Within PBE, Ti3MoN2 in Pc, no. 7 is found to have a unit cell volume (Z = 2) of 149.7 Å³ and a volume per atom of 12.48 Å³.
Y4Ru3Pd in P4/mmm, no. 123 was studied in PBEsol, where its cell volume (8 atoms) equals 154.1 Å³.
Within PBEsol, GeO2 in C2/m is found to have a volume of the conventional unit cell (Z = 6) of 178.2 Å³.
cuprite-type Ag2O was studied in PBE, where its unit cell volume equals 111.7 Å³, its number of formula units Z equals 2 and its volume per atom equals 18.62 Å³.
Within r²SCAN, Li4N2(CN2) in P4/mmm, no. 123 is found to have a unit cell volume (9 atoms) of 101.8 Å³.
Within r²SCAN, La2Zn2O2Te2Se in I-4m2, no. 119 is found to have a unit cell volume (Z = 2) of 423.9 Å³.
Mo5Ag in P2/m, no. 10 was studied in r²SCAN, where its unit-cell volume equals 95.29 Å³, its number of formula units Z equals 1 and its volume per atom equals 15.88 Å³.
Gd4Zr3O12 in P-1, no. 2 was studied in r²SCAN, where its volume of the conventional unit cell equals 259.9 Å³, its number of atoms in the cell equals 19 and its volume per atom equals 13.68 Å³.
BeCu2ZrS4 in I-42m, no. 121 was studied in B3LYP, where its unit cell volume (16 atoms) equals 310.8 Å³.
Within LDA, Cu2AlGaTe4 in I-4 is found to have a unit cell volume of 423.2 Å³ and a number of atoms in the cell of 16.
LiBaF3 in P63/mmc, no. 194 was studied in r²SCAN, where its unit cell volume equals 253.0 Å³ and its number of atoms in the cell equals 20.
CdIn in R-3m was studied in LDA, where its unit cell volume (hexagonal axes) equals 134.8 Å³, its number of formula units Z equals 3 and its volume per atom equals 22.47 Å³.
Within r²SCAN, Cu6ZnGa3 in P21/m is found to have a conventional cell volume (20 atoms) of 252.6 Å³ and a volume per atom of 12.63 Å³.
Within PET-OMAD-S (machine-learned potential), In2Cu in I4/mmm, no. 139 is found to have a conventional cell volume of 118.5 Å³ and a number of atoms in the cell of 6.
Sn2PbCdS4 in Cmmm, no. 65 was studied in r²SCAN, where its cell volume equals 382.4 Å³, its number of formula units Z equals 2 and its volume per atom equals 23.90 Å³.
Within LDA, Rb3ScF6 in Fm-3m is found to have a volume of the conventional unit cell of 739.7 Å³ and a number of formula units Z of 4.